Simulation summary

BaIrPb (space group P4/nmm)
functional: SOGGA
volume per atom: 27.9 Å³ per atom

Sr2MgCu4Zn3 (space group P-4m2)
functional: DFT (r2SCAN)
volume per atom: 19.5 Å³ per atom

In2Al2NP3 (space group Cm)
functional: MACE-MPA-0 (machine-learned potential)
volume per atom: 20.7 Å³ per atom

IrPtNi2Al4 (space group I4mm), -1.5% uniaxial strain along [110]
functional: MACE-MPA-0 (machine-learned potential)
volume per atom: 13.3 Å³ per atom

Mn2CoSi (space group P4/nmm)
functional: DFT (r2SCAN)
volume per atom: 12.0 Å³ per atom

Sc4SiB4S (space group P-6m2)
functional: DFT (r2SCAN)
volume per atom: 13.2 Å³ per atom

SrHfO3 (space group Pnma)
functional: DFT (r2SCAN)
volume per atom: 13.7 Å³ per atom

InAl5P4As2 (space group P3m1)
functional: hybrid DFT (HSE06)
volume per atom: 22.1 Å³ per atom